Simulation summary

## ZrCo<sub>3</sub>Si<sub>2</sub> in P6/mmm
r2SCAN results
mean Bader charge (Zr): 1.77 e
mean Bader charge (Co): -0.68 e
mean Bader charge (Si): 0.13 e

## Li<sub>4</sub>Fe<sub>2</sub>Ti<sub>3</sub>V<sub>3</sub>O<sub>16</sub> in P1
r²SCAN+U results
mean Bader charge (Li): 0.89 e
mean Bader charge (Fe): 1.94 e
mean Bader charge (Ti): 2.35 e
mean Bader charge (V): 2.03 e
mean Bader charge (O): -1.29 e

## Sr3Ga2SbO9 in P-3m1
r2SCAN results
mean Bader charge (Sr): 1.63 e
mean Bader charge (Ga): 2.05 e
mean Bader charge (Sb): 3.11 e
mean Bader charge (O): -1.35 e

## Pt<sub>8</sub>Zn in I4/mmm
r2SCAN results
mean Bader charge (Pt): -0.10 e
mean Bader charge (Zn): 0.83 e

## NaGaSi<sub>3</sub>O<sub>8</sub> in P-1
r2SCAN results
mean Bader charge (Na): 0.91 e
mean Bader charge (Ga): 2.01 e
mean Bader charge (Si): 3.35 e
mean Bader charge (O): -1.62 e

## Zr2PtGa2 in C2/m
r2SCAN results
mean Bader charge (Zr): 1.53 e
mean Bader charge (Pt): -1.78 e
mean Bader charge (Ga): -0.63 e

## La<sub>8</sub>C<sub>3</sub>NCl<sub>4</sub> in R-3m
r2SCAN results
mean Bader charge (La): 1.46 e
mean Bader charge (C): -2.09 e
mean Bader charge (N): -1.87 e
mean Bader charge (Cl): -0.88 e

## CaPtCd in Pnma
r2SCAN results
mean Bader charge (Ca): 1.40 e
mean Bader charge (Pt): -1.50 e
mean Bader charge (Cd): 0.09 e

## CrThS<sub>3</sub> in Pnma
r2SCAN results
mean Bader charge (Cr): 1.21 e
mean Bader charge (Th): 2.38 e
mean Bader charge (S): -1.20 e

## Ba<sub>3</sub>In<sub>2</sub>(HPO<sub>3</sub>)<sub>6</sub> in R-3
r2SCAN results
mean Bader charge (Ba): 1.72 e
mean Bader charge (In): 2.12 e
mean Bader charge (H): -0.60 e
mean Bader charge (P): 3.67 e
mean Bader charge (O): -1.55 e

## Ta3Nb3Pd2 in C2/m
r2SCAN results
mean Bader charge (Ta): 0.33 e
mean Bader charge (Nb): 0.47 e
mean Bader charge (Pd): -1.20 e

## RaLa2ZnS5 in I4/mcm
r²SCAN+rVV10 results
mean Bader charge (Ra): 1.55 e
mean Bader charge (La): 1.91 e
mean Bader charge (Zn): 0.93 e
mean Bader charge (S): -1.26 e

## SC16 GaAs in Pa-3
r2SCAN results
mean Bader charge (Ga): 0.72 e
mean Bader charge (As): -0.72 e

## Na2AgAsSe4 in I-4
r²SCAN+rVV10 results
mean Bader charge (Na): 0.87 e
mean Bader charge (Ag): 0.32 e
mean Bader charge (As): 0.64 e
mean Bader charge (Se): -0.67 e

## Heusler Ru<sub>2</sub>TiGa in Fm-3m
r2SCAN results
mean Bader charge (Ru): -0.88 e
mean Bader charge (Ti): 1.46 e
mean Bader charge (Ga): 0.30 e

## Sc<sub>2</sub>RuAg<sub>3</sub> in P4/mmm
r2SCAN results
mean Bader charge (Sc): 1.53 e
mean Bader charge (Ru): -1.82 e
mean Bader charge (Ag): -0.41 e

## La<sub>2</sub>MgGa in P4/mmm
r2SCAN results
mean Bader charge (La): 0.91 e
mean Bader charge (Mg): -0.27 e
mean Bader charge (Ga): -1.55 e

## CaZnAs in C2/m
r2SCAN results
mean Bader charge (Ca): 1.42 e
mean Bader charge (Zn): 0.07 e
mean Bader charge (As): -1.48 e

## La<sub>4</sub>ScAg<sub>5</sub> in P4/mmm
r2SCAN results
mean Bader charge (La): 1.28 e
mean Bader charge (Sc): 1.51 e
mean Bader charge (Ag): -1.32 e

## SrGdFe<sub>4</sub>C<sub>4</sub> in P4/mmm
r2SCAN results
mean Bader charge (Sr): 1.37 e
mean Bader charge (Gd): 1.58 e
mean Bader charge (Fe): 0.56 e
mean Bader charge (C): -1.30 e

## CaWO4·2H2O in C2/c
r²SCAN+rVV10 results
mean Bader charge (Ca): 1.67 e
mean Bader charge (W): 2.93 e
mean Bader charge (O): -1.19 e
mean Bader charge (H): 0.64 e

## La<sub>3</sub>Pt<sub>2</sub>Si<sub>3</sub> in Cmcm
r2SCAN results
mean Bader charge (La): 1.57 e
mean Bader charge (Pt): -1.58 e
mean Bader charge (Si): -0.52 e

## CaRh<sub>2</sub>Al in P4/mmm
r2SCAN results
mean Bader charge (Ca): 1.23 e
mean Bader charge (Rh): -1.57 e
mean Bader charge (Al): 1.91 e

## Li<sub>3</sub>GaF<sub>6</sub> in Pna2<sub>1</sub>
r2SCAN results
mean Bader charge (Li): 0.92 e
mean Bader charge (Ga): 2.20 e
mean Bader charge (F): -0.83 e